Calculated properties

## Hf$_{2}$RuPdP$_{2}$ (hafnium ruthenium palladium phosphide) (space group Ama2)
HSE06 results
conventional cell volume (Z = 8): 834.2 Å³
volume per atom: 17.38 Å³

## body-centered cubic sodium
MACE-MPA-0 (machine-learned potential) results
unit cell volume (2 atoms): 73.23 Å³

## CuHgSi$_{3}$As$_{5}$ (space group P1)
r2SCAN results
volume of the conventional unit cell: 218.8 Å³
number of formula units Z: 1

## LaMnSnO$_{5}$ (lanthanum manganese tin oxide) (space group Pc)
r²SCAN+U results
unit-cell volume (Z = 4): 421.8 Å³